Calculated properties

compound; symmetry; method; result; experimental value
orthorhombic CdCsLaTe3; No. 63; r2SCAN; "density 5.18 g/cm^3; formation energy with respect to competing phases -21 meV/atom; E_coh 3.47 eV atom⁻¹"; density 5.404 g/cm³ (orthorhombic, calculated from X-ray cell)
tetragonal GeScTe; No. 129; r2SCAN; "density 6.09 g/cm^3; formation energy with respect to competing phases 141 meV/atom; E_coh 4.25 eV atom⁻¹; D(EF) 0.47 per eV per atom"; -
rhombohedral Ca4O3; No. 166; r²SCAN+rVV10; "density 2.97 g/cm^3; formation energy with respect to competing phases 89 meV/atom; E_coh 5.21 eV atom⁻¹; D(EF) 0.19 per eV per atom"; -
hexagonal Ag2AuBa3Bi3; No. 189; r2SCAN; "density 8.03 g/cm^3; formation energy with respect to competing phases 2 meV/atom; E_coh 3.30 eV atom⁻¹; D(EF) 0.024 per eV per atom"; -
monoclinic CaCr2F10; No. 5; r²SCAN+U; "density 2.89 g/cm^3; formation energy with respect to competing phases 11 meV/atom"; -
cubic CaLi2Zn; No. 225; r2SCAN; "density 2.36 g/cm^3; formation energy with respect to competing phases 99 meV/atom; E_coh 1.71 eV atom⁻¹; D(EF) 0.79 per eV per atom"; -
hexagonal BHfNbSn; No. 187; r2SCAN; "density 9.59 g/cm^3; formation energy with respect to competing phases 48 meV/atom; E_coh 6.14 eV atom⁻¹; D(EF) 0.29 per eV per atom"; -
gamma-FeLiO2; No. 141; PBE; "density 4.26 g/cm^3; formation energy with respect to competing phases 2 meV/atom; E_coh 4.76 eV atom⁻¹"; FeLiO2 (cubic, Fm-3m): density 4.368 g/cm³ (single crystal)
orthorhombic Be3F2O2; No. 36; r²SCAN+rVV10; "density 2.86 g/cm^3; E_coh 5.94 eV atom⁻¹"; -
BaSrSiO4; P3m1; r2SCAN; "density 4.81 g/cm^3; E_coh 6.06 eV atom⁻¹"; -
Mn4CrO5(OH)5; Cm; r²SCAN+rVV10; "density 4.04 g/cm^3; formation energy with respect to competing phases 51 meV/atom; E_coh 4.64 eV atom⁻¹"; -
hexagonal Cl3CsSn; No. 186; PBE; "density 2.93 g/cm^3; formation energy with respect to competing phases 37 meV/atom; E_coh 3.10 eV atom⁻¹"; Cl3CsSn (monoclinic, P21/c): density 3.45 g/cm³ (single crystal, directly measured density)
CaPd2Cd; Cmcm; r2SCAN; "density 7.48 g/cm^3; formation energy with respect to competing phases 87 meV/atom; E_coh 3.37 eV atom⁻¹; D(EF) 0.38 per eV per atom"; -
NH4BF4; Pnma; r2SCAN; "density 1.99 g/cm^3; formation energy with respect to competing phases -69 meV/atom; E_coh 4.27 eV atom⁻¹"; density 1.87 g/cm³ (288 K)
trigonal LaNiSr2; No. 164; r2SCAN; "density 3.85 g/cm^3; E_coh 3.17 eV atom⁻¹; D(EF) 0.73 per eV per atom"; -
hexagonal K3P; No. 194; r2SCAN; "density 1.76 g/cm^3; formation energy with respect to competing phases -47 meV/atom; E_coh 1.83 eV atom⁻¹"; -